Compound & Symmetry & Theory & Remark & Result \\
\hline
SrCu2GeTe4 & I-42m & DFT (r2SCAN) & doubtful: it relaxed to a cell whose proportions differ from the given one's by over 8% & conventional cell volume 483.3 Å³; number of atoms in the cell 16 \\
orthorhombic Al$_{5}$PtTiW & #25 & hybrid DFT (HSE06) & - & conventional cell volume (8 atoms) 120.7 Å³; volume per atom 15.08 Å³ \\
hexagonal Ge$_{3}$Pd$_{2}$ & #194 & hybrid DFT (HSE06) & - & cell volume 174.9 Å³; number of formula units Z 2 \\
orthorhombic Si$_{4}$TiV & #38 & DFT (LDA) & - & unit cell volume (12 atoms) 155.8 Å³; volume per atom 12.98 Å³ \\
BaTaNbO6 & P63 & r²SCANh & - & volume of the conventional unit cell (18 atoms) 280.1 Å³ \\
hexagonal B$_{2}$SiTi$_{3}$ & #194 & DFT-PBE & - & conventional cell volume (Z = 2) 157.9 Å³ \\
orthorhombic ordered Cd$_{0.4}$Hg$_{0.6}$S$_{0.6}$Se$_{0.4}$ & #44 & r²SCAN+rVV10 & - & cell volume V (20 atoms) 533.6 Å³; volume per atom 26.68 Å³ \\
orthorhombic AgBiCs$_{2}$ & #63 & PBEsol+D3 & - & cell volume V 635.0 Å³; number of formula units Z 4; volume per atom 39.69 Å³ \\
TaPd & P4/mmm & hybrid DFT (HSE06) & - & volume of the conventional unit cell 31.99 Å³; number of atoms in the cell 2 \\
trigonal S$_{3}$SnTaTe & #156 & r²SCAN+D3(BJ) & - & cell volume V 135.8 Å³; number of formula units Z 1; volume per atom 22.63 Å³ \\
rhombohedral AsGaInN & #160 & DFT (r2SCAN) & - & unit cell volume (hexagonal axes) 227.4 Å³; number of formula units Z 3 \\
Cs$_{2}$CuF$_{6}$K double perovskite & - & DFT (r2SCAN) & - & volume of the conventional unit cell (Z = 4) 716.0 Å³ \\